BaPd (R-3m, no. 166) by r2SCAN → Drude plasma energy (in the basal plane) 1.900 eV, resistivity times mean free path, ρλ (mean over directions) 60.20 10⁻¹⁶ Ω m², resistivity times mean free path, ρλ (in the basal plane) 60.44 10⁻¹⁶ Ω m², resistivity times mean free path, ρλ (along c) 59.72 10⁻¹⁶ Ω m²